Computed values

Q: What does r²SCAN give for Al5PSb4 [I-4] (remark: without LO-TO splitting)?
A: The highest phonon wavenumber at q = 0 (without LO–TO splitting) is 390 cm^-1.

Task: estimate the r2SCAN with HSE06 band edges result for a S interstitial (S(i)) in Ga2S3 [Imm2, No. 44] (remark: further charges may be stable).
Answer: zero-phonon energy for hole capture at a centre of charge -2 1.77 eV, reorganization energy for hole capture by the q = -2 defect 0.89 eV, luminescence band maximum for radiative capture of a hole by the defect with charge -2 0.88 eV and PL FWHM (300 K, hole capture, initial charge -2) 0.51 eV

Task: estimate the r2SCAN50 result for Sr2SnI6 [C2/m, No. 12] (+3% equibiaxial strain in (001)).
Answer: computed Eg^dir 5.273 eV

Q: What does r²SCAN give for CaBiTi(PO4)3 [R3c, No. 161]?
A: The EFG tensor eigenvalue Vzz for Ca is -5.18 ×10²¹ V/m², the EFG asymmetry parameter η at the Ca site is 0.00, the unsigned quadrupole coupling constant (QCC) of Ca is 5.11 MHz, the highest nuclear quadrupole resonance frequency of calcium is 1.10 MHz, the EFG tensor eigenvalue Vzz for Bi is 5.15 ×10²¹ V/m² and the EFG asymmetry parameter η at the Bi site is 0.00.

Task: estimate the EAM (force field) result for WAu5 [P2/m, No. 10] (remark: doubtful: it relaxed to a cell whose proportions differ from the given one's by over 8%).
Answer: volume per atom 17.3 Å³/atom

Task: estimate the HSE06 result for Sr2BiSbO2S3 [Cm, No. 8].
Answer: mean nearest-neighbor distance dNN(Sb) 1.942 Å and mean nearest-neighbor distance dNN(Bi) 2.065 Å

Q: What does r²SCAN give for Ca2PdAs [P21/m]?
A: The Pd 4d orbital occupancy per atom is 9.6, the mean energy of the filled palladium 4d states measured from the Fermi level is -2.75 eV, the As 4s orbital occupancy per atom is 1.8, the mean energy of the filled arsenic 4s states measured from the Fermi level is -10.81 eV, the As 4p orbital occupancy per atom is 4.6 and the mean energy of the filled arsenic 4p states measured from the Fermi level is -2.63 eV.

Q: What does r2SCAN with HSE06 band edges give for W3Ga deposited on a-SiO2 (remark: a learned potential made the glass; doubtful)?
A: The Schottky barrier Φp is 4.906 eV.

Q: What does r²SCAN give for an isolated Al solute atom in TiV3N4 [Pm-3m, No. 221] (remark: it replaces V; with a chemical potential of -1.68 eV for the replaced atom)?
A: The impurity solution energy relative to its pure element is -1.85 eV.

Q: What does r²SCAN give for RbNF6 [R-3, No. 148]?
A: The volume per atom is 13.5 Å³/atom.

Task: estimate the r²SCAN result for Ti3Zn2Cd [Cmmm].
Answer: lowest zone-center optical phonon frequency (negative if imaginary) 122.8 cm^-1

Task: estimate the r2SCAN+rVV10 result for Ba6RhS2Cl3 [C2/m].
Answer: dNN(Ba–Rh) 3.00 Å, dNN(Ba–S) 3.15 Å and dNN(Ba–Cl) 3.25 Å

Task: estimate the r2SCAN with spin–orbit coupling result for free carriers (electrons) in CuSbAs2 [I-42d, No. 122] (remark: The undoped crystal's own electrons and holes change the coefficient by 10 μV/K or more up to 10²⁰ per cm³ at 300 K, up to 10²⁰ at 600 K and up to 10²¹ at 900 K, and the second set's often at heavier doping and lower temperature too. Those values, of which some even have their sign reversed, hang on the overlap, and on giving electrons and holes the same relaxation time. r2SCAN can close a real gap. HSE06 gives these bands no gap).
Answer: S (900 K, doping 1e+18 cm⁻³) 0 μV K⁻¹, S (900 K, doping 1e+19 cm⁻³) -2 μV K⁻¹, S (900 K, doping 1e+20 cm⁻³) -17 μV K⁻¹ and S (900 K, doping 1e+21 cm⁻³) -77 μV K⁻¹

Task: estimate the HSE06 result for Rb2MnH5 [P4/mmm, No. 123].
Answer: computed VBM–CBM gap 1.67 eV

Task: estimate the r2SCAN+rVV10 result for Rb2MgCdBi2 [P-4m2, No. 115].
Answer: volume per atom 35.2 Å³/atom

Q: What does HSE06 give for Si on Ga's site in CuAu-I ordered InGaAs2 [P-4m2] (an ordered alloy)?
A: The total magnetization for charge state q = +1 is 0 μ_B.

Q: What does r2SCAN+rVV10 shifted to the HSE06 gap give for MnZrSe3 [P21/m, No. 11]?
A: The n∞ is 3.40, the ion-clamped dielectric constant is 11.5, the real refractive index (589 nm) is 4.14, the long-wavelength birefringence is 0.370, the Δn(589 nm) is 1.419 and the direct absorption onset at α = 1 μm⁻¹ is 0.95 eV.

Task: estimate the r2SCAN+rVV10 result for BaHo2S4 [Pnma, No. 62].
Answer: dNN(Ho–S) 2.68 Å and dNN(Ba–S) 3.17 Å

Q: What does r²SCAN give for SrCu3Se3 [R-3]?
A: The EFG tensor eigenvalue Vzz for Sr is -2.46 ×10²¹ V/m², the EFG asymmetry parameter η at the Sr site is 0.00, the unsigned quadrupole coupling constant (QCC) of Sr is 18.2 MHz, the highest nuclear quadrupole resonance frequency of strontium is 3.03 MHz, the EFG tensor eigenvalue Vzz for Cu is 0.74 ×10²¹ V/m² and the EFG asymmetry parameter η at the Cu site is 0.84.

Q: What does HSE06 give for Ag8SF6 [R-3, No. 148]?
A: The computed VBM–CBM gap is 1.09 eV.

Task: estimate the LDA result for AgCuIn2Te4 [I-42m].
Answer: ΔHf -0.12 eV/atom

Task: estimate the r2SCAN+rVV10 result for La4RuN [C2/m, No. 12].
Answer: average volume of lanthanum atoms by Bader partitioning 31.9 Å³, average volume of ruthenium atoms by Bader partitioning 31.3 Å³ and average volume of nitrogen atoms by Bader partitioning 15.9 Å³

Task: estimate the HSE06 result for AgZn2GaSe4 [I-42m, No. 121].
Answer: ΔHf -0.72 eV/atom

Q: What does r²SCAN give for Mg3Au4Al2 [C2/m, No. 12]?
A: The free-carrier plasma energy without interband screening is 7.08 eV, the plasmonic quality factor −ε1/ε2 at 633 nm is 0.69, the solar absorptance αs (opaque) is 24 %, the visible transmittance T_vis at a film thickness of 10 nm is 22 %, the hyperbolic bandwidth is 0.00 eV and the average interband contribution to Im(ε) in the 800–2500 nm range is 39.